Calculated properties

Compound; Space group; Theory; Calculated bandgap [eV]
Ge1 N8 Si3 Sn2; Pm; PBE; 1.80